crystal & space group & case & method & remark & surface energy [J m⁻²] \\
\hline
SbBr$_4$ & Fd$\bar{3}$m, no. 227 & (331) face & r2SCAN+rVV10 & - & 0.1 \\
yttrium manganese gallium germanide YMn2GaGe & I4mm, #107 & (0 0 1)-oriented surface & DFT-r2SCAN & - & 1.6 \\
Mn$_5$Ga$_2$Al & I4/mmm, no. 139 & (116) face & DFT-r2SCAN & - & 1.5 \\
Ca$_5$InAl$_2$ & I4/mcm, no. 140 & (001) face, half a layer of In termination above 2 Ca & DFT-r2SCAN & - & 0.6 \\
Cu$_{23}$Ag$_{17}$ & P1, no. 1 & (01$\bar{1}$) face & DFT-r2SCAN & - & 1.2 \\
GaBAs2 & Pna21 & (120) surface & DFT-r2SCAN & - & 0.8 \\
cubic CaGeO$_3$ perovskite & - & (221) face & r2SCAN+rVV10 & perhaps lowered by a distortion & 1.5 \\
Bi$_2$O$_3$ & C2/c, no. 15 & (20$\bar{3}$) face & r2SCAN+rVV10 & - & 0.4 \\
ordered Mg$_{0.5}$Zn$_{0.5}$Br$_2$ & Cmcm, no. 63 & (110) face & DFT-r2SCAN & - & 0.1 \\
ordered InTe$_{0.5}$Se$_{0.5}$ & R3m, no. 160 & (01$\bar{1}$5) face & DFT-r2SCAN & may be polar & 0.4 \\
TaRuAs & F$\bar{4}$3m, no. 216 & (100) face, half a layer of Ru termination above TaAs & DFT-r2SCAN & - & 2.5 \\
SrZn$_2$As$_2$ & P$\bar{3}$m1, no. 164 & (10$\bar{1}$1) face, Zn termination above As & DFT-r2SCAN & - & 0.4 \\
VRh & Cmmm & (100) surface, 8.6 Å film & vdW-DF & doubtful: it includes the strain energy of another functional's geometry & 2.6 \\
Sr$_2$Ag$_5$Cd$_5$ & Cmmm, no. 65 & (201) face & DFT-r2SCAN & - & 0.8 \\
VCo$_2$Ni & R$\bar{3}$m, no. 166 & (10$\bar{1}$1) face, half a layer of Ni termination above 2 Co & DFT-r2SCAN & - & 2.8 \\
Sc$_2$Ge & Pnma, no. 62 & (210) face & DFT-r2SCAN & - & 1.3 \\